Computed values

DFT-r2SCAN predicts that HfZr2Ti3Nb3Ga3 (space group Cmm2, no. 35) has a ρ of 7.608 g cm⁻³, an average nearest-neighbor distance of 2.822 angstrom, a lattice parameter a of 4.774 angstrom, a lattice constant b of 14.32 angstrom, a unit-cell parameter c of 6.339 angstrom and an average distance between Hf and its 14 nearest neighbours of 3.090 angstrom.
a learned potential gives amorphous Si93La7 oxynitride with 15% N a mass density of 2.671 g cm⁻³, an atomic number density ρ0 of 70.497 atoms/nm³ and a mean cationic coordination number of 4.161.